First-principles data

1. K3ZnH5 (I4/mcm): r2SCAN+D3(BJ) unit cell volume (36 atoms) 598.6 Å³, volume per atom 16.63 Å³
2. Pd5Sn (C2/m): PET-MAD-S 1.6 (machine-learned potential) unit cell volume 188.4 Å³, number of formula units Z 2
3. triclinic Bi₂Mg₁₅Cd₈Se₂₃ (P1): HSEsol unit cell volume (Z = 1) 1310 Å³, volume per atom 27.29 Å³
4. hexagonal Ti₃Fe₂Ga₃ (P6̄2m): BEEF-vdW unit cell volume 116.6 Å³, number of atoms in the cell 8
5. Cd6STe5 (P3m1): DFT (PBEsol) unit cell volume 390.9 Å³, number of atoms in the cell 12
6. trigonal HfV₃Si₂C₂ (P3m1): PET-OMat-S (machine-learned potential) unit cell volume 99.10 Å³, number of formula units Z 1
7. α-quartz BeF₂ (P3₁21): r2SCAN+U unit cell volume (Z = 3) 97.47 Å³
8. orthorhombic LaNi (Cmcm): B3LYP unit cell volume 192.6 Å³, number of formula units Z 4
9. trigonal Sn₂SSe (P3m1): DFT (PBE) unit cell volume 114.5 Å³, number of formula units Z 1, volume per atom 28.63 Å³
10. scheelite-type LiBiF₄: r2SCAN meta-GGA unit cell volume (Z = 4) 311.5 Å³
11. SnSi3C4 (P-43m): MACE-MPA-0 (machine-learned potential) unit cell volume 94.13 Å³, number of formula units Z 1
12. rhombohedral Mg₂ScPt₉ (R3̄m): MACE-MPA-0 (machine-learned potential) unit cell volume (hexagonal axes, Z = 3) 632.3 Å³